Compound; Symmetry; Method; Cell volume (Z = 1) [Å³]
Hf2MoPb; P4/mmm, No. 123; DFT-LDA; 77.44